Computed values

Q: What does r²SCAN+rVV10 give for Ta2CSeS (P3m1, No. 156)?
A: The bulk modulus is 76 GPa.

Q: What does DFT (r2SCAN) give for SrBiRhO6 (P-31c, No. 163)?
A: The ωp is 1.12 eV, the root-mean-square Fermi velocity is 1.60 ×10⁵ m/s, the ρ0 × λ is 73.4 ×10⁻¹⁶ Ω m², the lowest plasma frequency ωp is 0.03 eV, the plasma frequency along the direction where it is highest is 1.37 eV and the resistivity scaling figure of merit ρλ for the best axis is 49.0 ×10⁻¹⁶ Ω m².

Q: What does r²SCAN+U give for TiTaVO6 (P4_2nm, No. 102)?
A: The shear elastic modulus is 93.4 GPa, the Young's modulus E is 247 GPa, the negative ratio of transverse to axial strain is 0.32, the density ρ is 6.38 g/cm³, the bulk modulus is 231 GPa and the universal elastic anisotropy (AU) is 1.5.

Q: What does r²SCAN+rVV10 give for trigonal Sm2O2Se (01-11) covered by cubic Na2S (111), coincidence cell 2?
A: The ideal work of separation is 0.332 J m-2, the shortest interfacial contact distance is 2.35 Å and the interface dipole potential step ΔV is -0.922 eV.

Task: estimate the DFT (r2SCAN) result for Ba2GeN2 (Cmce).
Answer: ε2^inter(0.5 eV) 8.1, ε2^inter(0.75 eV) 3.2, ε2^inter(1 eV) 1.1, ε2^inter(1.25 eV) 1.5, ε2^inter(1.5 eV) 2.4 and ε2^inter(2 eV) 3.0

Task: estimate the DFT (r2SCAN) result for Nb2AsP (Pc, No. 7).
Answer: formation energy -0.94 eV atom⁻¹

Task: estimate the DFT (r2SCAN) result for ThRh2Cd (P4/mmm).
Answer: electric field gradient (EFG) Vzz at thorium nuclei 22.2 ×10²¹ V/m², thorium electric field gradient (EFG) asymmetry parameter 0.00, magnitude of CQ(Th) 1671 MHz, position of the highest-frequency peak in the thorium NQR spectrum 501 MHz, electric field gradient (EFG) Vzz at rhodium nuclei -7.77 ×10²¹ V/m² and rhodium electric field gradient (EFG) asymmetry parameter 0.20

Task: estimate the LAK result for BaAgBi (P-6m2, No. 187).
Answer: average DOS within approximately ±0.4 eV of the Fermi level 0.137 states/eV per atom

Task: estimate the r²SCAN+rVV10 result for C14H26Cu2N4O10 (P-1, No. 2).
Answer: hole effective mass along [110] 1.3 m_e

Task: estimate the DFT (r2SCAN) result for PrAu3Al7 (R-3c, No. 167).
Answer: Au–Al nearest-neighbor distance 2.59 Å and Pr–Au nearest-neighbor distance 3.27 Å

Task: estimate the DFT (r2SCAN) result for Ba2Au3Ge (Pmm2, No. 25).
Answer: avg. Bader charge (Ba) 1.35 e, avg. Bader charge (Au) -0.79 e and avg. Bader charge (Ge) -0.35 e

Task: estimate the DFT (r2SCAN) result for La6GaSi2 (Immm, No. 71).
Answer: ε′(633 nm) -2.8 and ε″(633 nm) 22

Task: estimate the DFT (r2SCAN) result for Pd7Bi3 (C2/m, No. 12).
Answer: N(EF) with SOC 0.52 per eV per atom

Q: What does r²SCAN+rVV10 give for C10H8Br2CdN2 (C2/c, No. 15)?
A: The elastic stiffness constant C46 is 0.3 GPa.

Task: estimate the G0W0+BSE result for CdPb3Ga4O10 (P1).
Answer: binding energy of the first direct exciton 0.528 eV, energy of the first bright exciton 3.469 eV and n at 589 nm including e–h interaction 2.240

Q: What does r²SCAN+rVV10 give for non-crystalline Sn–Si–In–O (19.1 at.% Sn, 10.2 at.% Si, 4.8 at.% In and 65.9 at.% O) (remark: a learned potential made the glass; this method failed its lab check; its conductivities tend to be low)?
A: The thermal conductivity at 300 K from Allen-Feldman theory is 0.646 W/(m·K) and the thermal diffusivity at 300 K is 0.289 mm²/s.

Q: What does DFT (r2SCAN) give for Y2Ru3Sn5 (Ibam)?
A: The ε′(633 nm) is 11 and the ε″(633 nm) is 19.

Q: What does hybrid DFT (HSE06) give for Pb3CdSn2Te6 (Amm2, No. 38)?
A: The formation energy is -0.38 eV atom⁻¹.

Task: estimate the DFT (r2SCAN) result for the (0001) facet of Bi3Se3O (P6_3/m, No. 176) (d_slab = 9.0 Å).
Answer: average DOS within approximately ±0.2 eV of the Fermi level 0.278 states/eV per atom

Q: What does DFT (r2SCAN) give for KCuHfS3 (Cmcm, No. 63)?
A: The formation energy is -1.48 eV atom⁻¹.

Q: What does hybrid DFT (HSE06) give for K2TlCrBr6 (P21/c)?
A: The calculated band gap is 2.58 eV.

Task: estimate the DFT (r2SCAN) result for Tm3Co2Ge4 (C2/m, No. 12) (remark: 4f moments left out).
Answer: d ln M/d ln V 2.23 and bulk modulus 104 GPa

Task: estimate the DFT (r2SCAN) result for a neutral lanthanum vacancy (V_La) in LaP5O14 (P2_1/c, No. 14) (La-rich).
Answer: formation enthalpy 19.32 eV

Task: estimate the DFT (r2SCAN) result for Ta2Au (I4/mmm, No. 139).
Answer: volume 17.6 Å³ per atom

Q: What does DD-RSH-CAM give for a neutral oxygen vacancy (V_O) (next to 4 Sc) in Sc3AuO6 (P-1, No. 2) (supercell of 30 atoms)?
A: The calculated largest energy gap near the Fermi level is 3.541 eV and the calculated HOMO-LUMO energy gap ΔEHL is 3.541 eV.

Task: estimate the DFT (r2SCAN) result for AlOF (Pnma, No. 62) (T = 300 K).
Answer: phonon frequency at which cumulative κ_lat reaches 50% of the total 93 cm⁻¹ and phonon frequency at which cumulative κ_lat reaches 90% of the total 405 cm⁻¹

Q: What does r²SCAN+rVV10 give for In2TeSe (P-6m2, No. 187)?
A: The % change in a per 1% change in cell volume is 0.19 and the percentage change in lattice constant c for a volume change of 1% is 0.62.

Task: estimate the PET-OMat-S (machine-learned potential) result for AuGeSb (P3m1, No. 156) (remark: doubtful: it relaxed to a cell whose proportions differ from the given one's by over 8%).
Answer: elastic constant C44 19.63 GPa, Poisson's ratio (Hill) 0.348, polycrystalline longitudinal sound velocity 2.207 km s⁻¹, transverse wave speed cT in a polycrystalline solid 1.065 km s⁻¹ and θD^el 125.9 K

Task: estimate the r²SCAN+rVV10 result for cubic LaH2 (111) covered by cubic VN (100).
Answer: ideal work of separation 1.76 J m-2, shortest interfacial contact distance 1.90 Å and ΔΦ (VN relative to LaH2) 1.18 eV

Task: estimate the DFT (r2SCAN) result for Ba4BiAsO8 (Cmmm) (+0.75% uniaxial strain along [100]).
Answer: calculated band gap 1.93 eV

Q: What does AM05 give for V2Ru3Zn (P4/mmm, No. 123)?
A: The formation energy is -0.28 eV atom⁻¹.

Task: estimate the DFT (r2SCAN) result for K3AsSe4 (Pnma, No. 62).
Answer: largest eigenvalue of κ_lat (r2SCAN, phonon BTE, T = 300 K) 0.43 W/(m·K)